Computed values

Within LDA, ordered ZnGe0.5Si0.5N2 (space group P21) is found to have a volume of the unit cell (16 atoms) of 168.6 Å³.
Within r2SCAN+U, Ac2CoFeO6 (space group C2/m) is found to have a volume of the unit cell (Z = 2) of 248.8 Å³.
Within HSE06, L12 ZrRh3 (space group Pm-3m) is found to have a volume of the unit cell (4 atoms) of 59.79 Å³.
Within PBEsol, Ti3Co2PdSi3 (space group Cm) is found to have a volume of the unit cell of 258.9 Å³ and a number of atoms in the cell of 18.
Hg8MgCdSe8Te2 (space group C2) was studied in PBEsol, where its volume of the unit cell equals 1193 Å³, its number of formula units Z equals 2 and its volume per atom equals 29.82 Å³.
Within r2SCAN, Nb5Ge3 (space group I4/mcm) is found to have a volume of the unit cell (Z = 4) of 537.9 Å³.
NdBi2AuO4 (space group P4/mmm) was studied in r2SCAN, where its volume of the unit cell equals 140.4 Å³ and its number of atoms in the cell equals 8.
Within HSE06, UO2 (space group Fm-3m) is found to have a volume of the unit cell (Z = 4) of 162.6 Å³ and a volume per atom of 13.55 Å³.
Ta3Ru (space group Fm-3m) was studied in PBEsol, where its volume of the unit cell (16 atoms) equals 261.2 Å³ and its volume per atom equals 16.32 Å³.
Within r2SCAN+D3(BJ), In4Se3S (space group P3m1) is found to have a volume of the unit cell of 460.6 Å³ and a number of formula units Z of 2.
NaCu2VS4 (space group P-42m) was studied in r2SCAN, where its volume of the unit cell (Z = 1) equals 197.2 Å³.
In5Se (space group C2/m) was studied in r2SCAN, where its volume of the unit cell (Z = 2) equals 331.7 Å³.
Within SevenNet-0 (machine-learned potential), CoAl5 (space group P-62m) is found to have a volume of the unit cell of 87.28 Å³ and a number of atoms in the cell of 6.
Within PBEsol, Pb2CdSn2S5 (space group R-3m) is found to have a volume of the unit cell (hexagonal axes) of 707.7 Å³ and a number of atoms in the cell of 30.
TiO2 (space group P6222) was studied in PBEsol+U, where its volume of the unit cell equals 181.8 Å³ and its number of atoms in the cell equals 9.
Within r2SCAN, Ba2CeNbN4 (space group P4mm) is found to have a volume of the unit cell of 152.1 Å³ and a number of atoms in the cell of 8.
ordered InP0.4As0.4Sb0.2 (space group Cm) was studied in PBEsol, where its volume of the unit cell (20 atoms) equals 563.3 Å³.
Sr6HgRe12O48 (space group P422) was studied in r2SCAN, where its volume of the unit cell equals 1329 Å³ and its number of atoms in the cell equals 67.
Within r2SCAN+rVV10, Hg8Zn3ReTe12 (space group P1) is found to have a volume of the unit cell (24 atoms) of 778.6 Å³.
Mg2FeIr4Ge3 (space group P-4m2) was studied in PET-OMat-S (machine-learned potential), where its volume of the unit cell (10 atoms) equals 171.0 Å³ and its volume per atom equals 17.10 Å³.
KAuCdS2 (space group P2/c) was studied in r2SCAN, where its volume of the unit cell equals 262.1 Å³ and its number of formula units Z equals 2.
Within PBE, WNbIrPt (space group Pmm2) is found to have a volume of the unit cell of 63.05 Å³, a number of formula units Z of 1 and a volume per atom of 15.76 Å³.
CdIn2GeP4 (space group I-42m) was studied in r2SCAN+rVV10, where its volume of the unit cell (16 atoms) equals 381.3 Å³.
Within PET-OMat-S (machine-learned potential), BaMg5Ni2 (space group C2/m) is found to have a volume of the unit cell of 363.4 Å³ and a number of atoms in the cell of 16.